We ran DFT-r2SCAN on AlPO4 [C2] and found that its shear modulus of elasticity is 17.1 GPa, its modulus of elasticity is 34.1 GPa, its lateral contraction ratio ν is 0.00, its ρ is 2.09 g cm⁻³, its bulk modulus B is 10.7 GPa and its universal anisotropy factor A_U is 2.4. In the lab, AlPO4 (phase not stated) shows a density of 2.56 g/cm³ (296 K). In the lab, AlPO4 (α-quartz type, P3121) shows a shear modulus of 33.02 GPa (298 K, Hill average from single-crystal constants, ultrasonic pulse), a Poisson's ratio of 0.09 (298 K, Hill average from single-crystal constants, ultrasonic pulse) and a bulk modulus of 29.3 GPa (298 K, adiabatic, Hill average from single-crystal constants, ultrasonic pulse).
We ran DFT-r2SCAN on HfZn5 [Cmmm] and found that its shear modulus of elasticity is 55.0 GPa, its modulus of elasticity is 141 GPa, its lateral contraction ratio ν is 0.28, its ρ is 9.11 g cm⁻³, its bulk modulus B is 106 GPa and its universal anisotropy factor A_U is 0.45.
We ran DFT-r2SCAN on Ti8Si [I4/mmm] and found that its shear modulus of elasticity is 50 GPa and its modulus of elasticity is 132 GPa.
We ran r2SCAN+rVV10 on CuTlAs [P4/nmm] and found that its shear modulus of elasticity is 10 GPa and its modulus of elasticity is 28 GPa.
We ran DFT-r2SCAN on Hf3Mo3As2P [P-62m] and found that its shear modulus of elasticity is 116 GPa, its modulus of elasticity is 291 GPa, its lateral contraction ratio ν is 0.26, its ρ is 11.3 g cm⁻³, its bulk modulus B is 201 GPa and its universal anisotropy factor A_U is 0.08.
When MgZnAl6 [Amm2] is calculated with DFT-r2SCAN, the shear modulus of elasticity is 35.6 GPa, the modulus of elasticity is 93.2 GPa, the lateral contraction ratio ν is 0.31, the ρ is 3.17 g cm⁻³, the bulk modulus B is 80.6 GPa and the universal anisotropy factor A_U is 0.23.
When LaNiRhAsP [P4/nmm] is calculated with DFT-r2SCAN, the shear modulus of elasticity is 63.1 GPa, the modulus of elasticity is 164 GPa, the lateral contraction ratio ν is 0.30, the ρ is 8.03 g cm⁻³ and the bulk modulus B is 133 GPa.
We ran DFT-r2SCAN on ZrRh4Zn2Ge [P4/mmm] and found that its shear modulus of elasticity is 75.9 GPa, its modulus of elasticity is 202 GPa, its lateral contraction ratio ν is 0.33, its ρ is 10.2 g cm⁻³, its bulk modulus B is 201 GPa and its universal anisotropy factor A_U is 0.58.